First-principles data

HfZrIr2Sb2 (Pm) by r²SCAN → nearest neighbours (Hf–Ir) 2.72 Å, nearest neighbours (Ir–Sb) 2.72 Å, nearest neighbours (Zr–Ir) 2.74 Å
Cs₅As₂Br₁₂ (R3̄m) by r2SCAN+rVV10 → nearest neighbours (As–Br) 2.57 Å, nearest neighbours (Cs–Br) 3.55 Å
C5H3Br2N (Pnma) by r2SCAN+rVV10 → nearest neighbours (C–H) 1.08 Å, nearest neighbours (C–N) 1.31 Å, nearest neighbours (C–C) 1.39 Å, nearest neighbours (C–Br) 1.89 Å
Th₂KCs₃Se₆ (C2/m) by r2SCAN+rVV10 → nearest neighbours (Th–Se) 2.75 Å, nearest neighbours (K–Se) 3.24 Å, nearest neighbours (Cs–Se) 3.48 Å
NiMg₃Y (P2₁/m) by r²SCAN → nearest neighbours (Mg–Ni) 2.68 Å, nearest neighbours (Y–Ni) 2.75 Å
LiMnAlH6 (P21/c) by r²SCAN → nearest neighbours (Mn–H) 1.62 Å, nearest neighbours (Al–H) 1.77 Å, nearest neighbours (Li–H) 1.92 Å
Pt₃IrSc₂Ge₄ (P4̄m2) by r²SCAN → nearest neighbours (Pt–Ge) 2.38 Å, nearest neighbours (Ir–Ge) 2.49 Å, nearest neighbours (Sc–Ge) 2.98 Å
V₃Ti₃Fe₂Li₄O₁₆ (P1) by r2SCAN+U → nearest neighbours (Li–O) 1.75 Å, nearest neighbours (V–O) 1.86 Å, nearest neighbours (Ti–O) 1.90 Å, nearest neighbours (Fe–O) 2.00 Å
MgHfPt2Bi2 (I-42d) by r²SCAN → nearest neighbours (Hf–Pt) 2.74 Å, nearest neighbours (Pt–Bi) 2.79 Å, nearest neighbours (Mg–Pt) 2.88 Å
MgTiPd6 (P4/mmm) by r²SCAN → nearest neighbours (Pd–Pd) 2.73 Å, nearest neighbours (Ti–Pd) 2.73 Å, nearest neighbours (Mg–Pd) 2.77 Å
Sc3MgC (Pmmm) by r²SCAN → nearest neighbours (Sc–C) 2.27 Å, nearest neighbours (Mg–Mg) 3.31 Å
Zn₅IrRh₂ (I4/mmm) by r²SCAN → nearest neighbours (Ir–Zn) 2.59 Å, nearest neighbours (Rh–Zn) 2.59 Å, nearest neighbours (Zn–Zn) 2.59 Å
Mg3AgAu5 (P63/mcm) by r²SCAN → nearest neighbours (Mg–Au) 2.67 Å, nearest neighbours (Ag–Ag) 2.83 Å, nearest neighbours (Au–Au) 2.83 Å
Bi₂Sr₅ (C2/c) by r2SCAN+rVV10 → nearest neighbours (Sr–Bi) 3.37 Å
Y₁₅GdO₂₄ (C2) by r²SCAN → nearest neighbours (Y–O) 2.25 Å, nearest neighbours (Gd–O) 2.28 Å
Zn₁₂AgCu₆ (R3̄) by r²SCAN → nearest neighbours (Zn–Zn) 2.55 Å, nearest neighbours (Cu–Zn) 2.58 Å, nearest neighbours (Ag–Zn) 2.72 Å
C₂₄H₁₆Cl₂CuN₂O₄ (P1̄) by r2SCAN+rVV10 → nearest neighbours (H–C) 1.08 Å, nearest neighbours (C–O) 1.24 Å, nearest neighbours (N–C) 1.34 Å, nearest neighbours (C–C) 1.38 Å, nearest neighbours (C–Cl) 1.74 Å, nearest neighbours (Cu–O) 1.93 Å
Cu₃SbSe₄ (P4̄3m) by r²SCAN → nearest neighbours (Cu–Se) 2.40 Å, nearest neighbours (Sb–Se) 2.62 Å
CuEuSb (P6₃/mmc) by r²SCAN → nearest neighbours (Cu–Sb) 2.58 Å, nearest neighbours (Eu–Cu) 3.35 Å
MnRh₂Si (P4/mmm) by r²SCAN → nearest neighbours (Rh–Si) 2.47 Å, nearest neighbours (Rh–Mn) 2.74 Å
BaPtAl (Pnma) by r²SCAN → nearest neighbours (Pt–Al) 2.47 Å, nearest neighbours (Ba–Pt) 3.35 Å
Tl2Fe3S4 (Ibam) by r²SCAN → nearest neighbours (Fe–S) 2.31 Å, nearest neighbours (Tl–S) 3.31 Å
Ni₁₂Nb₂P₇ (P6̄) by r²SCAN → nearest neighbours (Ni–P) 2.15 Å, nearest neighbours (Nb–P) 2.66 Å
Au₄AgLa₂Ge₃ (P4̄m2) by r²SCAN → nearest neighbours (Au–Ge) 2.47 Å, nearest neighbours (Ag–Au) 2.67 Å, nearest neighbours (La–Ge) 3.38 Å